As$_{2}$Ni$_{4}$Yb (P4$_{2}$/mnm) | r2SCAN | ytterbium 5d occupation number per atom 2.3 | ytterbium 4f occupation number per atom 13.7 | centre of gravity of the occupied Yb 4f states with respect to the Fermi energy -0.38 eV | nickel 3d occupation number per atom 8.8 | centre of gravity of the occupied Ni 3d states with respect to the Fermi energy -1.94 eV | arsenic 4s occupation number per atom 1.5
Mn$_{4}$P$_{2}$Sr (Cmmm) | r2SCAN | manganese 3d occupation number per atom 5.7 | centre of gravity of the occupied Mn 3d states with respect to the Fermi energy -3.03 eV | phosphorus 3p occupation number per atom 4.3 | centre of gravity of the occupied P 3p states with respect to the Fermi energy -3.59 eV
Tb3Co3Ga (Cmcm) | r2SCAN | terbium 5d occupation number per atom 2.2 | centre of gravity of the occupied Tb 5d states with respect to the Fermi energy -2.00 eV | cobalt 3d occupation number per atom 7.8 | centre of gravity of the occupied Co 3d states with respect to the Fermi energy -2.06 eV | gallium 4s occupation number per atom 1.2 | centre of gravity of the occupied Ga 4s states with respect to the Fermi energy -6.96 eV
MgMn2(PO4)2 (C2/c) | r²SCAN+U | manganese 3d occupation number per atom 5.2 | centre of gravity of the occupied Mn 3d states with respect to the top of the valence band -2.47 eV | phosphorus 3p occupation number per atom 1.0 | centre of gravity of the occupied P 3p states with respect to the top of the valence band -6.43 eV | oxygen 2p occupation number per atom 5.1 | centre of gravity of the occupied O 2p states with respect to the top of the valence band -4.19 eV